First-principles data

Task: estimate the r2SCAN+rVV10 result for K2Pb2O3 (space group #199).
Answer: net moment 0.00 μB per atom